AgAlGe2O6 (C2/c), Ge self-interstitial by r²SCAN with HSE06 band edges (remark: further charges may be stable) -> number of unpaired electrons in the +2 charge state 0.00, number of unpaired electrons in the +1 charge state 1, number of unpaired electrons in the 0 charge state 2
strontium palladium arsenide (Sr2Pd6As5) (I4/mmm) by r²SCAN -> formation enthalpy -0.71 eV/atom
ordered Cd0.25Hg0.75Se (Pmn21) by r²SCAN -> cell parameter a 8.726 Å, lattice parameter b 7.555 Å, unit-cell parameter c 7.139 Å
TbHg(110) (Pm-3m) on a CaMg2As2(0001) (P-3m1) substrate by r²SCAN+rVV10 (remark: this method failed a lab check: work of separation) -> work of separation 1.29 J/m2
Ca-La-Ag compound CaLa2Ag6 (P6/mmm) by r²SCAN -> interband ε2 at 3 eV 5.7, interband ε2 at 5 eV 5.1
Sm-Au-Al compound SmAuAl (Pnma) by r²SCAN -> first-neighbor distance r(Au–Al) 2.64 Å, first-neighbor distance r(Sm–Au) 3.08 Å
Co-In-Sn compound Co3InSn5 (P6/mmm) by r²SCAN -> product of resistivity and electron mean free path along the least favourable axis 16.3 ×10⁻¹⁶ Ω m², degree of spin polarization of the current 14 %
Ba2Au4BiSb3 (P-4m2) by r²SCAN+rVV10 -> cell volume per atom 26.9 A^3/atom
Pt-Al compound Pt2Al (Fm-3m), keeping the Au2Al lattice by rSCAN -> DOS within ~0.2 eV of EF 0.305 states/eV per atom, average vF 9.832 10⁵ m/s
wolframite-type MgMoO4 (P2/c), N on O's site, site 4g at 0.24 0.12 0.6 by r²SCAN with HSE06 band edges (remark: further charges may be stable) -> E_ZPL (electron capture, initial charge 0) 2.24 eV, lattice reorganization energy λ (e⁻ capture, initial q = 0) 1.06 eV, mean phonon energy of the q → q − 1 electron-capture transition with q = 0 77 meV, lower bound to the Huang-Rhys S factor for electron capture at a centre in charge state 0 13.8, classical NMP barrier (e⁻ capture, initial charge state 0) 0.32 eV, emission maximum assuming radiative electron capture by a center of charge 0 1.17 eV
In23.7Zn15.1Al4.3O57 glass by r²SCAN+rVV10 (remark: a learned potential made the glass) -> minimum thermal conductivity κ_min at 300 K from the Cahill model 0.90 W m⁻¹ K⁻¹, high-temperature limit of the Cahill-Pohl minimum thermal conductivity 1.0 W m⁻¹ K⁻¹, longitudinal speed of sound 4.94 km s⁻¹, transverse sound velocity vt 2.46 km s⁻¹
Nb-Co compound NbCo5 (Cmmm) by PBEsol -> cell volume per atom 11.3 A^3/atom